DFT (r2SCAN) gives HfZrN2 [P4/mmm, no. 123] an electron-phonon resistivity at 300 K of 15 uOhm cm.
hybrid DFT (HSE06) gives cesium dichloroiodate [R-3m, no. 166] a theoretical bandgap energy of 3.2 eV.
DFT-PBEsol gives Sr2Mg14Ga3 [R-3m, no. 166] a volume of 23 A^3/atom.
DFT (LDA) gives LiScS2 [R-3m, no. 166] (under 2 GPa pressure) a m_h* (harmonic average over directions) of 0.477 m0.
vdW-DF2 predicts that NbMo3 [P4/mmm, no. 123] has an electronic density of states near the Fermi level (within about 0.2 eV) of 0.589 states/eV per atom and an average Fermi velocity of 6.516 10⁵ m/s.
hybrid DFT (HSE06) predicts that Hf2ON2 [Immm] has a theoretical bandgap energy of 1.9 eV.
r2SCAN+rVV10 gives Au2HgSn3 [P63/mcm] a mean absorption cross section per unit volume of a small sphere in water at wavelengths from 700 to 1350 nm of 2.5 μm² per μm³ and a mean absorption cross section per unit volume of a small sphere in water at wavelengths from 400 to 700 nm of 10.7 μm² per μm³.
DFT (r2SCAN) predicts that K2FeTiSe4 [P2/c, no. 13] has a net magnetic moment μ of 0.0 μB per atom.
DFT-PBE gives MgCd(111) [Pmma, no. 51] a workfunction of 3.9 eV.
r2SCAN+rVV10 predicts that LiRh4As2 [R-3m, no. 166] has a net magnetic moment μ of 0.0 μB per atom.
r2SCAN+U gives CuNiF4 [I4_1md, no. 109] a largest local moment of 1.73 μ_B, a magnetization of 0.00 T and a min(E_non-FM) − E_FM of -22 meV per magnetic atom.
hybrid DFT (HSE06) gives SrBe(OH)4 [C2] a theoretical min. direct gap of 6.16 eV.